Calculated properties

When GeSSe7Sn3 [Cm] is calculated with HSE06+D3, the mean interlayer distance is 6.304 Å.